DFT results

We ran r²SCAN on antiperovskite Yb3SnO and found that its K0 is 70 GPa.
When Ga2GeSe (space group I-42d, no. 122) is calculated with r²SCAN, the K0 is 60 GPa.
We ran r2SCAN+rVV10 on C8H4CuN2O4 (space group Pnma, no. 62) and found that its K0 is 34 GPa.
When FeVF6 (space group R-3) is calculated with r2SCAN+U, the K0 is 30 GPa.
When AgScHfS4 (space group Imma, no. 74) is calculated with r²SCAN, the K0 is 76 GPa.
We ran r2SCAN+rVV10 on LiSCN (space group Pnma, no. 62) and found that its K0 is 26 GPa.
We ran r²SCAN on Sc5GeS4 (space group I4/m, no. 87) and found that its K0 is 98 GPa.
When AuPbTeF (space group P4/nmm, no. 129) is calculated with r²SCAN, the K0 is 62 GPa.
We ran r2SCAN+rVV10 on Y6GaSb2 (space group P-62m) and found that its K0 is 65 GPa.
When Hf3Fe2Ag (space group P4/mmm) is calculated with r²SCAN, the K0 is 132 GPa.
When TlBi2 (space group P6/mmm) is calculated with SevenNet-0 (machine-learned potential), the K0 is 34 GPa.
When Ca2HfO4 (space group I4/mmm, no. 139) (at 15 GPa) is calculated with r²SCAN, the K0 is 204 GPa.
We ran r2SCAN+rVV10 on C10H10BrNS (space group P-1, no. 2) and found that its K0 is 12 GPa.
When NaAgF4 (space group I4/mcm, no. 140) is calculated with r²SCAN, the K0 is 42 GPa.
When cubic antiperovskite Sr3SiO (space group Pm-3m, no. 221) is calculated with MACE-MPA-0 (machine-learned potential), the K0 is 45 GPa.
When LaNbSi3 (space group I4mm, no. 107) is calculated with r²SCAN, the K0 is 90 GPa.
We ran SevenNet-0 (machine-learned potential) on Mg2Mn5Se2Te5 (space group R3m, no. 160) (remark: not the ground state) and found that its K0 is 42 GPa.
We ran r²SCAN on K2Zn3O4 (space group C2/c, no. 15) and found that its K0 is 60 GPa.
We ran r2SCAN+rVV10 on Hg5I2 (space group C2/m) and found that its K0 is 22 GPa.
When PrPdP (space group P63/mmc, no. 194) is calculated with r²SCAN, the K0 is 115 GPa.
We ran r²SCAN on Sr4Pd5PtP6 (space group Immm, no. 71) and found that its K0 is 102 GPa.
When CaIrZn11 (space group C2/m, no. 12) is calculated with r²SCAN, the K0 is 95 GPa.
When Y2GeS5 (space group P21/c, no. 14) is calculated with r²SCAN, the K0 is 66 GPa.
When Y3NiSn2 (space group Pnma, no. 62) is calculated with r2SCAN+rVV10, the K0 is 73 GPa.
When Sr2ScVO6 (space group Fm-3m) is calculated with r²SCAN, the K0 is 172 GPa.
When Sb3O3S (space group R-3, no. 148) is calculated with r²SCAN, the K0 is 18 GPa.
We ran r²SCAN on BaCaP4O12 (space group P21/c) and found that its K0 is 42 GPa.
When K2FeO4 (space group Pnma, no. 62) is calculated with r2SCAN+U, the K0 is 32 GPa.
When Ca3TeO6 (space group Ia-3) is calculated with r²SCAN, the K0 is 115 GPa.
When Zr5MnSb3 (space group P-62m) is calculated with r²SCAN, the K0 is 115 GPa.
We ran r²SCAN on Cd4ZnGaN2 (space group P-6m2, no. 187) (on the lattice of Co4ZnGaN2) and found that its K0 is 598 GPa.
When Ce3Al (space group Pm-3m, no. 221) is calculated with r²SCAN, the K0 is 38 GPa.